MnBr₂ (manganese bromide) in #12 by rev-vdW-DF2 -> unit cell volume 157.2 Å³, number of formula units Z 2, volume per atom 26.20 Å³